formula & space group & case & functional & remark & result \\
\hline
ScAlWO6 & P-31c & conduction-band electrons & HSE06+SOC & - & thermopower at 300 K for a doping level of 1e+18 cm⁻³ -617 μV K⁻¹; thermopower at 300 K for a doping level of 1e+19 cm⁻³ -421 μV K⁻¹; thermopower at 300 K for a doping level of 1e+20 cm⁻³ -240 μV K⁻¹; thermopower at 300 K for a doping level of 1e+21 cm⁻³ -90 μV K⁻¹ \\
Rb2Pd3S4 & Fmmm & holes in the valence band & r2SCAN+SOC & The undoped crystal's own electrons and holes change the coefficient by 10 μV/K or more up to 10¹⁸ per cm³ at 900 K, and the second set's often at heavier doping and lower temperature too. Those values hang on the gap, and on giving electrons and holes the same relaxation time. r2SCAN usually makes a gap too narrow. HSE06 gives these bands a gap of 2.20 eV & thermopower at 300 K for a doping level of 1e+18 cm⁻³ 641 μV K⁻¹; thermopower at 300 K for a doping level of 1e+19 cm⁻³ 445 μV K⁻¹; thermopower at 300 K for a doping level of 1e+20 cm⁻³ 260 μV K⁻¹; thermopower at 300 K for a doping level of 1e+21 cm⁻³ 117 μV K⁻¹ \\
Sr3(BO3)As & P63/mmc & electrons & r2SCAN+SOC & - & thermopower at 300 K for a doping level of 1e+18 cm⁻³ -337 μV K⁻¹; thermopower at 300 K for a doping level of 1e+19 cm⁻³ -156 μV K⁻¹; thermopower at 300 K for a doping level of 1e+20 cm⁻³ -81 μV K⁻¹; thermopower at 300 K for a doping level of 1e+21 cm⁻³ -67 μV K⁻¹ \\
SrAgTeF & P4/nmm & conduction-band electrons & r2SCAN+SOC & - & thermopower at 300 K for a doping level of 1e+18 cm⁻³ -323 μV K⁻¹; thermopower at 300 K for a doping level of 1e+19 cm⁻³ -144 μV K⁻¹; thermopower at 300 K for a doping level of 1e+20 cm⁻³ -40 μV K⁻¹ \\